Calculated properties

- Pd3Ni3GeSi5 in P4mm, no. 99: optB86b-vdW unit-cell volume 159.6 Å³, number of atoms in the cell 12
- SnPbSi2Te6 in P312: DFT (LDA) cell volume 299.7 Å³, number of atoms in the cell 10
- LaAgOS in P4/nmm: DFT (LDA) volume of the unit cell (Z = 2) 139.1 Å³, volume per atom 17.39 Å³
- ScTaN2 in P63/mmc: DFT-r2SCAN unit cell volume 85.68 Å³, number of atoms in the cell 8
- Y3CSb in P4/mbm, no. 127: DFT-r2SCAN unit cell volume (Z = 2) 231.5 Å³, volume per atom 23.15 Å³
- SiSn in P6_3mc, no. 186: PET-MAD-S 1.6 (machine-learned potential) conventional cell volume 109.6 Å³, number of atoms in the cell 4, volume per atom 27.40 Å³
- CdZnTe2 in I4/mcm, no. 140: DFT-PBEsol unit-cell volume 395.3 Å³, number of atoms in the cell 16
- PuGe2 in P6/mmm, no. 191: DFT-HSE06 (remark: not the ground state; doubtful: the cell isn't fully relaxed) cell volume V 66.07 Å³, number of formula units Z 1, volume per atom 22.02 Å³